First-principles data

Within r2SCAN meta-GGA, Ta4AlSiC2 (space group No. 187) is found to have a n(Ta 5d) per atom summed over filled states of 4.0, a barycentre of the filled part of the Ta 5d band referenced to the Fermi energy of -3.70 eV, a n(Al 3p) per atom summed over filled states of 2.2, a barycentre of the filled part of the Al 3p band referenced to the Fermi energy of -3.42 eV, a n(Si 3p) per atom summed over filled states of 2.8 and a barycentre of the filled part of the Si 3p band referenced to the Fermi energy of -3.86 eV.
Within r2SCAN meta-GGA, Y2Pt4AgAl3 (space group No. 115) is found to have a 11 component of the elastic stiffness tensor in Voigt notation of 160 GPa, a 12 component of the elastic stiffness tensor in Voigt notation of 129 GPa, a 13 component of the elastic stiffness tensor in Voigt notation of 117 GPa, a 33 component of the elastic stiffness tensor in Voigt notation of 169 GPa, a 44 component of the elastic stiffness tensor in Voigt notation of 33.3 GPa and a 66 component of the elastic stiffness tensor in Voigt notation of 71.6 GPa.
Within r2SCAN meta-GGA, La5Ir3In2 (space group No. 199) is found to have an Ir–In nearest-neighbor distance of 2.83 angstrom and a La–Ir nearest-neighbor distance of 2.90 angstrom.
K3Pm3NpS8 (space group No. 166) was studied in r2SCAN+rVV10, where its n(K 3p) per atom summed over filled states equals 6.0, its potassium 3p band centre (filled states only, valence band top at zero) equals -13.23 eV, its n(Pm 5d) per atom summed over filled states equals 1.8, its n(Np 6d) per atom summed over filled states equals 2.3, its n(Np 5f) per atom summed over filled states equals 3.9 and its neptunium 5f band centre (filled states only, valence band top at zero) equals -0.79 eV.
Within r2SCAN meta-GGA, BaCu2Si3 (space group Cmcm) is found to have a bare conduction-electron plasma energy Ep of 3.69 eV, a minimum Drude plasma frequency over polarization directions of 2.80 eV, a ħω of the lowest plasmon of 13.52 eV, an absorptance averaged over the solar spectrum in the opaque limit of 47 %, a daylight transmission at 10 nm thickness of 27 % and a hyperbolic bandwidth of 0.00 eV.
Within r2SCAN meta-GGA, WFe2Zn (space group No. 225) is found to have a spectral position of the reflectivity minimum of 480 nm and a reflectivity at the dip of 50 %.
Within r2SCAN meta-GGA, BaPt2Cu (space group No. 166) is found to have a spectral position of the reflectivity minimum of 530 nm and a reflectivity at the dip of 42 %.
TiPdAu (space group No. 65) (1 + 1 superlattice) was studied in r2SCAN meta-GGA, where its near-Fermi-level density of states (DOS, window half-width ≈ 0.4 eV) equals 0.458 states/eV per atom.
FeRu4Ir7 (space group No. 2) was studied in r2SCAN meta-GGA, where its largest sphere-integrated spin magnetisation equals 3.15 μB.
Sc3InB4 (space group Pmmm) was studied in GGA-PBEsol, where its lowest optical-branch frequency at the BZ center (negative for an imaginary mode) equals 132.4 cm-1, its EPC constant λ equals 0.291 and its mean free path of electrons at 300 K equals 8.854 nm.
Ag4AuF (space group No. 123) was studied in r2SCAN meta-GGA, where its imaginary part of the interband dielectric function at 3 eV equals 5.5 and its imaginary part of the interband dielectric function at 5 eV equals 3.7.
Within r2SCAN meta-GGA, SrAgGa2 (space group No. 166) is found to have a mean Bader effective charge QB of Sr of 1.38 e, a mean Bader effective charge QB of Ag of -0.60 e and a mean Bader effective charge QB of Ga of -0.39 e.
Within r2SCAN with spin–orbit coupling, hole carriers in Cu2HgSiTe3Se (space group No. 8) (remark: The undoped crystal's own electrons and holes change the coefficient by 10 μV/K or more up to 10¹⁸ per cm³ at 300 K, up to 10¹⁹ at 600 K and up to 10²⁰ at 900 K, and the second set's often at heavier doping and lower temperature too. Those values, of which some even have their sign reversed, hang on the gap, and on giving electrons and holes the same relaxation time. r2SCAN usually makes a gap too narrow. HSE06 gives these bands a gap of 0.59 eV) is found to have a maximum PF/τ at 300 K with a Seebeck coefficient of at least 100 μV/K in magnitude of 4.2 ×10¹⁰ W/(m K² s) and a maximum PF/τ at 600 K with a Seebeck coefficient of at least 100 μV/K in magnitude of 21 ×10¹⁰ W/(m K² s).
Within r2SCAN meta-GGA, ScPdSn (space group P-62c) is found to have a volume-normalised absorption cross-section of a small spherical particle in water over 400–700 nm of 13 μm²/μm³ and a volume-normalised absorption cross-section of a small spherical particle in water over 700–1350 nm of 3.8 μm²/μm³.
MnAlF5 (space group No. 71) was studied in DFT-LDA, where its net spin moment equals 0.71 μB/atom.
CsTlGeSeS2 (space group No. 12) was studied in r2SCAN+rVV10, where its formation energy per atom equals -0.82 eV atom⁻¹.
Within r2SCAN meta-GGA, Mg2NiZn2 (space group No. 15) is found to have a 11 component of the elastic stiffness tensor in Voigt notation of 126 GPa, a 12 component of the elastic stiffness tensor in Voigt notation of 43.8 GPa, a 13 component of the elastic stiffness tensor in Voigt notation of 68.2 GPa, a 22 component of the elastic stiffness tensor in Voigt notation of 109 GPa, a 23 component of the elastic stiffness tensor in Voigt notation of 57.2 GPa and a 33 component of the elastic stiffness tensor in Voigt notation of 96.7 GPa.
Cd2Zn4S5Te (space group P3) (-1.5% biaxial strain in the (0001) plane) was studied in GGA-PBEsol, where its conduction-band effective mass equals 0.14 m_0.
Sc2CoNi3 (space group No. 194) was studied in r2SCAN meta-GGA, where its electric field gradient (EFG) Vzz at scandium nuclei equals -0.30 ×10²¹ V/m², its asymmetry parameter of the electric field gradient at Sc equals 0.13, its Sc quadrupolar coupling constant CQ (absolute value) equals 1.58 MHz, its highest-frequency Sc NQR line equals 0.337 MHz, its electric field gradient (EFG) Vzz at cobalt nuclei equals 4.26 ×10²¹ V/m² and its asymmetry parameter of the electric field gradient at Co equals 0.78.
Within r2SCAN meta-GGA, Ge7Si25 (space group No. 1) is found to have a 24 component of the elastic stiffness tensor in Voigt notation of 0.0 GPa, a 25 component of the elastic stiffness tensor in Voigt notation of 0.0 GPa, a 26 component of the elastic stiffness tensor in Voigt notation of -0.1 GPa, a 34 component of the elastic stiffness tensor in Voigt notation of 0.0 GPa, a 35 component of the elastic stiffness tensor in Voigt notation of 0.0 GPa and a 36 component of the elastic stiffness tensor in Voigt notation of 13.3 GPa.
UO2(H2PO2)2·H2O (space group No. 14) was studied in r2SCAN+rVV10, where its heat capacity per unit mass at constant volume and 298 K equals 0.516 J/(g K).
MnIrSe4 (space group No. 10) was studied in r2SCAN+rVV10, where its DOS at EF equals 0.39 per eV per atom.
Within HSE06 hybrid DFT, Ba3TeS2(10-11) surface (space group No. 164) (terminated by a half layer of Te over Ba, from the bulk band edges) is found to have a valence band maximum below the vacuum level of 4.81 eV.
Within r2SCAN meta-GGA, CuZn2 (space group No. 62) is found to have an imaginary part of the interband dielectric function at 0.5 eV of 22, an imaginary part of the interband dielectric function at 0.75 eV of 6.1, an imaginary part of the interband dielectric function at 1 eV of 3.1, an imaginary part of the interband dielectric function at 1.25 eV of 2.4, an imaginary part of the interband dielectric function at 1.5 eV of 1.7 and an imaginary part of the interband dielectric function at 2 eV of 5.4.